First-principles data

Calculations on KAuCl4 (#14) with r2SCAN+rVV10 yield a mean net atomic charge of K from Bader analysis of 0.87 e, a mean net atomic charge of Au from Bader analysis of 0.83 e and a mean net atomic charge of Cl from Bader analysis of -0.43 e.
Calculations on CaAlSiH (#156) with r²SCAN yield a mean net atomic charge of Ca from Bader analysis of 1.44 e, a mean net atomic charge of Al from Bader analysis of 1.90 e, a mean net atomic charge of Si from Bader analysis of -2.48 e and a mean net atomic charge of H from Bader analysis of -0.86 e.
Calculations on NiIrTeO6 (P-31c) with r2SCAN+U yield a mean net atomic charge of Ni from Bader analysis of 1.43 e, a mean net atomic charge of Ir from Bader analysis of 1.82 e, a mean net atomic charge of Te from Bader analysis of 3.28 e and a mean net atomic charge of O from Bader analysis of -1.09 e.
With r2SCAN+rVV10, we obtain for Cs2PbCu2Cl6 (C2/m) a mean net atomic charge of Cs from Bader analysis of 0.88 e, a mean net atomic charge of Pb from Bader analysis of 1.30 e, a mean net atomic charge of Cu from Bader analysis of 0.60 e and a mean net atomic charge of Cl from Bader analysis of -0.71 e.
With r²SCAN, we obtain for Hf3NiCu2Al3 (#189) a mean net atomic charge of Hf from Bader analysis of 1.49 e, a mean net atomic charge of Ni from Bader analysis of -3.09 e, a mean net atomic charge of Cu from Bader analysis of -2.36 e and a mean net atomic charge of Al from Bader analysis of 1.11 e.
With r²SCAN, we obtain for La2Rh5SnB2 (#127) a mean net atomic charge of La from Bader analysis of 1.44 e, a mean net atomic charge of Rh from Bader analysis of -0.54 e, a mean net atomic charge of Sn from Bader analysis of 0.20 e and a mean net atomic charge of B from Bader analysis of -0.20 e.
Calculations on ZrFeP (#62) with r²SCAN yield a mean net atomic charge of Zr from Bader analysis of 1.49 e, a mean net atomic charge of Fe from Bader analysis of 0.09 e and a mean net atomic charge of P from Bader analysis of -1.58 e.
With r2SCAN+rVV10, we obtain for BaN (#65) a mean net atomic charge of Ba from Bader analysis of 0.89 e and a mean net atomic charge of N from Bader analysis of -0.83 e.
Calculations on Ca4Pt2Cu (#166) with r²SCAN yield a mean net atomic charge of Ca from Bader analysis of 1.31 e, a mean net atomic charge of Pt from Bader analysis of -2.21 e and a mean net atomic charge of Cu from Bader analysis of -0.81 e.
With r²SCAN, we obtain for ordered PdSn0.25Ge0.75 (#6) a mean net atomic charge of Pd from Bader analysis of -0.42 e, a mean net atomic charge of Sn from Bader analysis of 0.66 e and a mean net atomic charge of Ge from Bader analysis of 0.34 e.
Calculations on MnS2 (#14) with r²SCAN yield a mean net atomic charge of Mn from Bader analysis of 0.95 e and a mean net atomic charge of S from Bader analysis of -0.47 e.
With r²SCAN, we obtain for Ag2SnSe2 (#166) a mean net atomic charge of Ag from Bader analysis of 0.28 e, a mean net atomic charge of Sn from Bader analysis of 0.97 e and a mean net atomic charge of Se from Bader analysis of -0.76 e.
Calculations on C9H7NO4Zn (#15) with r2SCAN+rVV10 yield a mean net atomic charge of N from Bader analysis of -1.33 e, a mean net atomic charge of H from Bader analysis of 0.06 e, a mean net atomic charge of Zn from Bader analysis of 1.39 e, a mean net atomic charge of C from Bader analysis of 0.50 e and a mean net atomic charge of O from Bader analysis of -1.26 e.
With r²SCAN, we obtain for Y3PtAu2 (#123) a mean net atomic charge of Y from Bader analysis of 1.74 e, a mean net atomic charge of Pt from Bader analysis of -1.90 e and a mean net atomic charge of Au from Bader analysis of -1.66 e.
Calculations on KSbF4 (#59) with r²SCAN yield a mean net atomic charge of K from Bader analysis of 0.91 e, a mean net atomic charge of Sb from Bader analysis of 2.21 e and a mean net atomic charge of F from Bader analysis of -0.78 e.
Calculations on BaYGe4N7 (#186) with r²SCAN yield a mean net atomic charge of Ba from Bader analysis of 1.51 e, a mean net atomic charge of Y from Bader analysis of 2.18 e, a mean net atomic charge of Ge from Bader analysis of 2.04 e and a mean net atomic charge of N from Bader analysis of -1.69 e.
With r2SCAN+rVV10, we obtain for CsRb2CdCl5 (#140) a mean net atomic charge of Cs from Bader analysis of 0.87 e, a mean net atomic charge of Rb from Bader analysis of 0.86 e, a mean net atomic charge of Cd from Bader analysis of 1.13 e and a mean net atomic charge of Cl from Bader analysis of -0.75 e.
Calculations on AlTeS3 (P21/c) with r2SCAN+rVV10 yield a mean net atomic charge of Al from Bader analysis of 2.34 e, a mean net atomic charge of Te from Bader analysis of 0.97 e and a mean net atomic charge of S from Bader analysis of -1.10 e.
With r²SCAN, we obtain for Mn2FeGe (#123) a mean net atomic charge of Mn from Bader analysis of 0.37 e, a mean net atomic charge of Fe from Bader analysis of -0.05 e and a mean net atomic charge of Ge from Bader analysis of -0.69 e.
With r²SCAN, we obtain for Y3CuGa2Al3 (#189) a mean net atomic charge of Y from Bader analysis of 1.55 e, a mean net atomic charge of Cu from Bader analysis of -1.73 e, a mean net atomic charge of Ga from Bader analysis of -1.92 e and a mean net atomic charge of Al from Bader analysis of 0.31 e.
With r2SCAN+U, we obtain for quadruple perovskite LaCu3Cr4O12 a mean net atomic charge of La from Bader analysis of 2.13 e, a mean net atomic charge of Cu from Bader analysis of 1.26 e, a mean net atomic charge of Cr from Bader analysis of 1.93 e and a mean net atomic charge of O from Bader analysis of -1.14 e.
With r²SCAN, we obtain for Ca2Zn2Ge (#12) a mean net atomic charge of Ca from Bader analysis of 1.34 e, a mean net atomic charge of Zn from Bader analysis of -0.68 e and a mean net atomic charge of Ge from Bader analysis of -1.32 e.
With r2SCAN+rVV10, we obtain for C8H5F6NO4S2 (#43) a mean net atomic charge of C from Bader analysis of 0.51 e, a mean net atomic charge of H from Bader analysis of 0.09 e, a mean net atomic charge of O from Bader analysis of -1.33 e, a mean net atomic charge of N from Bader analysis of -1.47 e, a mean net atomic charge of S from Bader analysis of 3.14 e and a mean net atomic charge of F from Bader analysis of -0.66 e.
With r²SCAN, we obtain for Zr4Ir3Pd (#6) a mean net atomic charge of Zr from Bader analysis of 1.69 e, a mean net atomic charge of Ir from Bader analysis of -1.83 e and a mean net atomic charge of Pd from Bader analysis of -1.27 e.